RbLi2BiBr3Cl3 (space group P1) by r²SCAN -> lowest optical phonon frequency at Γ (imaginary shown as negative) 38.02 cm-1, average electronic part of the relative permittivity 2.927, long-wavelength index of refraction (isotropic average) 1.711
orthorhombic BaLaCuTeSe$_{2}$ (space group Pnma) by r2SCAN+rVV10 shifted to the HSE06 gap -> calculated offset of the absorption onset above the band gap 0.34 eV, direct absorption onset at α = 10 μm⁻¹ 2.67 eV, direct absorption coefficient at 589 nm 2.9 per μm, ideal solar conversion efficiency of a 0.5 micron thick PV cell without phonon-assisted absorption 20.6 %
rhombohedral YLuPdZnO$_{6}$ (space group R3) by PBEsol -> CBM effective mass 2.57 m_0
tetragonal YAg$_{4}$Al$_{8}$ (space group I4/mmm) by r²SCAN -> lightness in the CIE L*a*b* color space 85, CIELAB a* 0.00, yellowness (b*) -2, C* 2
tetragonal In$_{12}$GeBi$_{3}$ (space group P4/mmm) by r²SCAN -> abs. cross section per particle volume (small sphere in water, 400–700 nm) 6.5 μm²/μm³, abs. cross section per particle volume (small sphere in water, 700–1350 nm) 1.5 μm²/μm³
Sr2Au2ZnSi5 (space group Amm2), +1% uniaxial strain along [100] by r²SCAN -> lowest optical phonon frequency at Γ (imaginary shown as negative) 70.67 cm-1
Zr2AlC (space group R3m), on the lattice of Ti2AlC by r²SCAN -> lowest optical phonon frequency at Γ (imaginary shown as negative) 214.8 cm-1
monoclinic Mg$_{2}$Ge$_{3}$O$_{8}$ (space group C2/m), magnesium on the germanium site, Wyck. 2a, frac. coords. 0 0 0, most defect-favoring growth limit by r2SCAN with HSE06 band edges (remark: further charges may be stable) -> E$_{form}$ (E$_{F}$ at midgap) 2.16 eV